DFT results

## CoSnO3 in R-3, -1% uniaxial strain along [0001]
r2SCAN results
maximum atom-resolved spin moment: 2.694 μ_B
energy relative to the unstrained structure: 0.728 meV/atom
uniaxial tensile stress (negative in compression): -1.770 GPa